Crystal  Space group  Method  Result
tetragonal ZnGa₃Sb₄  I-42m  r2SCAN+rVV10  Zn–Sb nearest-neighbor distance 2.61 Å; Ga–Sb nearest-neighbor distance 2.64 Å
Cr2RuSe4  P-1  r2SCAN  Cr–Se nearest-neighbor distance 2.42 Å; Ru–Se nearest-neighbor distance 2.47 Å
monoclinic Ta₄NbIn  C2/m  r2SCAN  Ta–Nb nearest-neighbor distance 2.85 Å; shortest Ta–Ta distance 2.85 Å; Ta–In nearest-neighbor distance 2.93 Å
tetragonal Ru₂ZnAl₃  P4/mmm  r2SCAN  Ru–Al nearest-neighbor distance 2.52 Å; Zn–Al nearest-neighbor distance 2.67 Å